Ca₂Au₄Zn₃Ge (#115) / r2SCAN / small-sphere absorption in water over the 400–700 nm range: 21 μm²/μm³ / small-sphere absorption in water over the 700–1350 nm range: 3.1 μm²/μm³
Ta₂CuAl₅ (#123) / PBEsol (remark: without LO-TO splitting) / highest phonon wavenumber at q = 0 (without LO–TO splitting): 356 cm^-1
PtIn₆Ga₂O₈ (111) (#225) / r2SCAN / VBM depth below vacuum: 5.42 eV
RuPSe (P21/c), I on Se's site / r2SCAN with HSE06 band edges / unpaired electron number in the q = +1 state: 0.00 / unpaired electron number in the q = 0 state: 1 / unpaired electron number in the q = -1 state: 0.00
Cu(NH₃)₂Br (#15), n-type conduction / HSE06 with spin–orbit coupling / Seebeck coefficient at 600 K and a carrier concentration of 1e+18 cm⁻³: -494 μV/K / Seebeck coefficient at 600 K and a carrier concentration of 1e+19 cm⁻³: -299 μV/K / Seebeck coefficient at 600 K and a carrier concentration of 1e+20 cm⁻³: -124 μV/K
CuInSe₂(110)/AlInAs₂(100) [zincblende (110)] / r2SCAN+rVV10 with HSE06 band edges / E_v(CuInSe₂) - E_v(AlInAs₂): -0.140 eV / E_c(CuInSe₂) - E_c(AlInAs₂): -0.796 eV
Hf₂MoNi (#225) / r2SCAN / Hf 5d partial density of states at the Fermi level per eV per Hf atom: 0.34 / Mo 4d partial density of states at the Fermi level per eV per Mo atom: 0.37 / Ni 3d partial density of states at the Fermi level per eV per Ni atom: 0.57
Ta₅Sn (#65) / r2SCAN / density of states N(E) averaged over approximately E_F ± 0.2 eV: 0.626 states/eV per atom
Mg₃Rh₂ (#127) / r2SCAN / Fermi-level density of states: 0.21 per eV per atom
La2InAlO6 (P21/c) / HSE06 / calculated energy gap: 5.73 eV
Rb₂SrMnBr₆ (#225) / r2SCAN+U+rVV10 / electron effective mass: 0.86 m0
Ca3CdBr8 (R-3m) / r2SCAN+rVV10 / enthalpy of formation: -1.98 eV per atom
MnZn₂ (#141) / r2SCAN / elastic shear modulus: 50.2 GPa / tensile modulus: 127 GPa / Poisson's ratio: 0.26 / volumetric mass density: 7.39 g/cm³ / incompressibility K: 87.2 GPa / Ranganathan–Ostoja-Starzewski anisotropy index: 1.4
stannite Cu₂HgGeS₄ (#121) / phonons at Γ and the response to a field (r2SCAN) / static relative permittivity supplied to AMSET: 15.3 / effective polar phonon energy: 20 meV
CaNbO3 (P-1) / r2SCAN / mean Bader atomic volume of calcium: 11.7 Å^3 / mean Bader atomic volume of niobium: 10.6 Å^3 / mean Bader atomic volume of oxygen: 14.3 Å^3
NdFe2Si2 (I4/mmm) / r2SCAN / small-sphere absorption in water over the 400–700 nm range: 16 μm²/μm³ / small-sphere absorption in water over the 700–1350 nm range: 7.2 μm²/μm³